First-principles data

We ran r2SCAN+U on copper metaborate CuB₂O₄ (remark: the magnetic order is undecided) and found that its largest local moment is 0.73 μ_B, its spontaneous magnetization is 0.13 T and its magnetic energy difference ΔE = E_other − EFM (lowest-energy other order) is -3 meV per magnetic atom. When amorphous Mo54Fe40P6 is calculated with r2SCAN (remark: a learned potential made the glass; some cells are partly ordered; this method failed its lab check), the phonon thermal conductivity at 300 K is 0.75 W/m-K. When C₄H₈N₂O₄ (space group C2/m) (sheared by +3.6% between the [100] and [010] axes) is calculated with LDA (remark: doubtful), the me* is 1.77 m₀. When MgSiO₃ post-perovskite (sheared by +2.25% between the [010] and [100] axes) is calculated with PET-OMat-S (machine-learned potential), the frequency of the lowest Γ-point optical mode (negative values denote imaginary frequencies) is 190.8 cm^-1. We ran r2SCAN on intermetallic NiPt₈ (space group I4/mmm) and found that its volumetric mass density is 19.8 g/cm³. We ran r2SCAN on CuGePSe (space group R3m) and found that its shear modulus of elasticity is 35 GPa and its Young's modulus E is 91 GPa. When corundum-type In₂O₃ (space group R-3c) is calculated with PBEsol, with HSE06's band energies, the hole momentum relaxation time is 7 fs, the μp ∥ c (uniaxial crystal) is 5 cm²/Vs, the mobility of holes along the most favourable axis, computed using full matrix elements is 5 cm²/Vs, the magnitude of the Seebeck coefficient at a hole concentration of 10¹⁸ cm⁻³ in that model is 770 μV/K, the valence-band DOS mass m*_DOS based on HSE06 band energies is 16.80 m₀ and the μn in the basal plane of a hexagonal, trigonal or tetragonal structure is 510 cm²/Vs. We ran PBEsol on OsCuO3 (space group R-3) and found that its V/N is 10.3 Å^3/atom. We ran r2SCAN on P_O (next to 1 Ca, 1 Te and 1 Zr) in CaZr₂TeO₈ (space group Cmmm) (1 out of 16) and found that its energy of substitution is 5.70 eV. When AcAgOS (space group P4/nmm) is calculated with TM, the ΔEf is -2.09 eV/atom. When Mo_Sr in infinite-layer SrCuO₂ (1 out of 8) is calculated with r2SCAN (remark: doubtful: differences from other cells or methods may come from unequal k-meshes, smearings or other settings), the maximum atom-resolved spin moment is 1.301 μ_B. When Sc₄ZnC₂Pb (space group P-6m2) is calculated with r2SCAN, the volumetric mass density is 5.478 g/cm³, the ⟨dNN⟩ is 2.499 angstrom, the lattice parameter a is 3.352 angstrom, the c lattice constant is 14.85 angstrom and the avg. NN distance at the Zn site (12 neighbors) is 3.214 angstrom.